First-principles data

We ran GGA-PBEsol on NbMo in P4/nmm and found that its volume of the conventional unit cell is 130.3 Å³ and its number of formula units Z is 4.
When TiCCl4F4 in P-1 is calculated with r²SCAN, the unit-cell volume (Z = 2) is 413.6 Å³.
We ran r2SCAN+rVV10 on CuInTa2S4 in P3m1 and found that its cell volume V is 146.2 Å³, its number of formula units Z is 1 and its volume per atom is 18.28 Å³.
When zinc oxide (ZnO) in P42/mnm is calculated with PET-OMat-S (machine-learned potential), the unit-cell volume (Z = 4) is 103.9 Å³ and the volume per atom is 12.98 Å³.
When BaAu5 in P6/mmm is calculated with r²SCAN, the unit-cell volume is 133.5 Å³ and the number of atoms in the cell is 6.
When CoNi2Cu in R3m is calculated with r²SCAN, the conventional cell volume (hexagonal axes, 12 atoms) is 129.5 Å³.
When CuAu2GeP2 in Pc is calculated with r2SCAN+rVV10, the unit cell volume is 865.4 Å³ and the number of formula units Z is 8.
When potassium tetrathiophosphate (K3PS4) in I-42m is calculated with GGA-PBE, the unit cell volume (Z = 2) is 549.8 Å³.
We ran HSE on Ba5Se2S2Te in Cm and found that its cell volume V is 728.7 Å³ and its number of formula units Z is 2.
When LaPtPO in P4/nmm is calculated with SevenNet-0 (machine-learned potential) (remark: doubtful: it relaxed to a cell whose proportions differ from the given one's by over 8%), the conventional cell volume is 147.5 Å³, the number of atoms in the cell is 8 and the volume per atom is 18.44 Å³.
When alpha-silicon nitride is calculated with GFN1-xTB (tight binding), the volume of the unit cell is 320.0 Å³ and the number of formula units Z is 4.
We ran r²SCAN on Y6Zn3SiGe2 in C2/m and found that its unit cell volume (24 atoms) is 532.3 Å³ and its volume per atom is 22.18 Å³.
We ran SevenNet-0 (machine-learned potential) on PbFeO3 in Pm-3m and found that its unit-cell volume is 61.26 Å³ and its number of atoms in the cell is 5.
We ran PET-MAD-S 1.6 (machine-learned potential) on YRh2Zn4 in P42/mnm and found that its volume of the conventional unit cell is 227.5 Å³ and its number of atoms in the cell is 14.
When Mg3Y2La in P4/mmm is calculated with GGA-PBEsol, the unit cell volume (Z = 1) is 165.2 Å³.
When TiMoB4 in P6/mmm is calculated with r²SCAN, the cell volume V is 51.48 Å³, the number of atoms in the cell is 6 and the volume per atom is 8.580 Å³.
We ran GGA-PBE on Ba2PbHfO6 in P4/mmm and found that its conventional cell volume (10 atoms) is 155.7 Å³ and its volume per atom is 15.57 Å³.
When NiTeMoO6 in P21212 is calculated with rVV10 (remark: not the ground state), the unit cell volume (Z = 2) is 239.2 Å³ and the volume per atom is 13.29 Å³.
We ran r²SCAN on Ga2HfO3 in P21/c and found that its unit cell volume (72 atoms) is 989.3 Å³ and its volume per atom is 13.74 Å³.
We ran r²SCAN on Ba2Al7Si in P-4m2 and found that its unit cell volume (10 atoms) is 233.2 Å³.
When MnPa2S5 in Pbam is calculated with r²SCAN, the unit-cell volume is 324.8 Å³, the number of atoms in the cell is 16 and the volume per atom is 20.30 Å³.
We ran rSCAN on magnesium aluminate spinel and found that its conventional cell volume (56 atoms) is 524.3 Å³ and its volume per atom is 9.363 Å³.
We ran GGA-PBEsol on CuGaBr4 in C2 and found that its cell volume V is 347.6 Å³, its number of formula units Z is 2 and its volume per atom is 28.96 Å³.
We ran r2SCAN+rVV10 on TlInSiS4 in Pnma and found that its cell volume V is 1480 Å³ and its number of formula units Z is 8.